Computed values

With mBEEF, we obtain for rhombohedral CMgN2 (R-3m) a conventional cell volume (hexagonal axes, 12 atoms) of 130.7 Å³.
With DFT-r2SCAN, we obtain for orthorhombic Se3SnY (Imm2) a cell volume of 289.0 Å³ and a number of formula units Z of 2.
Calculations on rhombohedral Al3InO6 (R32) with DFT-r2SCAN yield a volume of the unit cell (hexagonal axes) of 2292 Å³, a number of atoms in the cell of 240 and a volume per atom of 9.550 Å³.
With DFT-r2SCAN, we obtain for tetragonal Ag2Al5Ti (I4/mmm) a volume of the unit cell of 256.2 Å³, a number of formula units Z of 2 and a volume per atom of 16.01 Å³.